[r2SCAN + SOC] SrZnBi2 (I4/mmm), holes (remark: The undoped crystal's own electrons and holes change the coefficient by 10 μV/K or more up to 10²⁰ per cm³ at 300 K, up to 10²¹ at 600 K and up to 10²¹ at 900 K, and the second set's often at heavier doping and lower temperature too. Those values, of which some even have their sign reversed, hang on the overlap, and on giving electrons and holes the same relaxation time. r2SCAN can close a real gap. HSE06 gives these bands no gap): Seebeck coefficient at 900 K and a carrier concentration of 1e+18 cm⁻³ = -51 μV/K, Seebeck coefficient at 900 K and a carrier concentration of 1e+19 cm⁻³ = -50 μV/K, Seebeck coefficient at 900 K and a carrier concentration of 1e+20 cm⁻³ = -44 μV/K, Seebeck coefficient at 900 K and a carrier concentration of 1e+21 cm⁻³ = 15 μV/K
[r2SCAN+U] βII-lithium iron silicate: total magnetic moment per atom = 0.0 Bohr magnetons per atom
[r2SCAN+U] BaMn(PO4)2 (P-3), at 600 K: ω at 50% κph accumulation (100 nm grains) = 112 cm-1, ω at 90% κph accumulation (100 nm grains) = 442 cm-1
[r2SCAN + SOC] Ca6GaN5 (P6_3/mcm) (remark: The undoped crystal's own electrons and holes change the coefficient by 10 μV/K or more up to 10¹⁹ per cm³ at 900 K, and the second set's often at heavier doping and lower temperature too. Those values, of which some even have their sign reversed, hang on the gap, and on giving electrons and holes the same relaxation time. r2SCAN usually makes a gap too narrow): intrinsic Seebeck coefficient at 600 K = -833 μV/K, intrinsic Seebeck coefficient at 900 K = -572 μV/K
[HSE06 hybrid DFT] AgCuInF6 (C2/c): maximum magnitude of the atomic-sphere moment μ(Cu) = 0.83 Bohr magnetons
[r2SCAN meta-GGA] Ca5Ga2N4 (Cmce): number of electrons per f.u. not assigned to any atom = 0.26
[r2SCAN+U] Ba2CrHfO6 (I4/mmm): unsigned on-site spin magnetic moment (Cr, w/ SOC) = 1.70 Bohr magnetons
[r2SCAN shifted to the HSE06 gap] KRaBiO4 (I4mm): index of refraction at 589 nm for light polarized perpendicular to the c-axis = 2.12, nc(589 nm) = 2.24